DFT results

Cs1 K2 Nb2 O8 Y1 [P-3, #147]; QSGW; lowest direct quasiparticle bandgap at the QSGW level 8.62 eV
Bi1 Ge1 Te3 [R-3, #148]; QSGW; lowest direct quasiparticle bandgap at the QSGW level 0.74 eV